DFT results

| Formula | Symmetry | System | Method | Remark | Midgap formation energy [eV] |
|---|---|---|---|---|---|
| marcasite-type osmium ditelluride | - | N atom occupying a Te lattice site, under the most favorable growth conditions for the defect | r2SCAN with HSE06 band edges | further charges may be stable | 4.84 |
| Na3OCl | Pm-3m, no. 221 | Na interstitial, under the most favorable growth conditions for the defect | r2SCAN with HSE06 band edges | - | -0.27 |
| Li2MgBr4 | Cmmm | Zn on Li's site, in the growth that favours it most | r2SCAN with HSE06 band edges | - | 0.68 |
| Ag3NbS4 (silver niobium sulfide) | P-43m, no. 215 | F atom occupying a S lattice site, under the most favorable growth conditions for the defect | r2SCAN+rVV10 with HSE06 band edges | - | 2.21 |
| wurtz-stannite Cu2HgSiSe4 | - | Si-on-Cu antisite defect, under the most favorable growth conditions for the defect | r2SCAN with HSE06 band edges | further charges may be stable | 1.79 |
| tetragonal yttrium oxide fluoride | P4/nmm, no. 129 | O monovacancy, under the most favorable growth conditions for the defect | r2SCAN with HSE06 band edges | further charges may be stable | -1.46 |
| dicalcium plumbide | Pnma, no. 62 | Ca monovacancy, 4c site at fractional coordinates (0.16, 0.25, 0.57), growth optimized for forming this defect | r2SCAN with HSE06 band edges | further charges may be stable | 0.68 |
| barium fluorogermanate | R-3m, no. 166 | Y atom occupying a Ba lattice site, under the most favorable growth conditions for the defect | r2SCAN with HSE06 band edges | - | 0.81 |